DFT results

At the r²SCAN level, Sn-119 Mossbauer data on rock salt tin monophosphide (Fm$\bar{3}$m) shows an isomeric shift of Sn referred to CaSnO$_3$ or SnO$_2$ of 2.42 mm/s and a Sn quadrupole splitting of 0.00 mm/s.